Computed values

According to HSE06+D3, C15 LaRu2 (Fd-3m) has a spin magnetic moment of La of 0.00 μ_B and a spin magnetic moment of Ru of 0.00 μ_B. According to r²SCAN, dilute Mg incorporated on the Hf sublattice (Mg_Hf) in hexagonal hafnium diboride has a solution enthalpy at the solid solubility limit of -0.08 eV and a change in volume on solute incorporation of -1.0 Å³ per solute atom. According to GW (G0W0 from r2SCAN), CaAsH (P2_1/m) has a computed VBM–CBM gap of 1.6 eV. At the r²SCAN level, In2Ga5Sn2 (C2/m) shows a density of states at the Fermi level with spin-orbit coupling of 0.39 per eV per atom. At the r²SCAN level, Sr3Al2N4 (Pnna) (for T = 300 K) shows a cubic anharmonicity of the forces at classical thermal amplitudes as a percentage of the harmonic term of 14, a percent 4-phonon contribution to τ⁻¹ of heat-carrying phonons of 6 and a coherences' conductivity κ_C as a percentage of total lattice thermal conductivity of 15. At the DD-RSH-CAM level, P incorporated on the Si sublattice (P_Si) in Ga2Si2O7 (P2_1/c) shows a trap level E_t − E_v (+/−) of 7.35 eV and a trap depth E_c − E_t (+/−) of 0.68 eV. At the HSE06 level, the (101) face of C20H28N8Na2NiO6 (P-1) (2 H termination above C2NH2 (out of C4ONH5), NH2, C, H, C, NH2, C2OH3 (out of C4ONH5), C2N, C2OH and O, from the bulk band edges) shows a surface EA of 1.4 eV. According to HSE06+SOC, holes in ZnCrO4 (zinc chromate) (Cmcm) has a S (900 K, doping 1e+18 cm⁻³) of 739 μV/K, a S (900 K, doping 1e+19 cm⁻³) of 541 μV/K, a S (900 K, doping 1e+20 cm⁻³) of 348 μV/K and a S (900 K, doping 1e+21 cm⁻³) of 186 μV/K.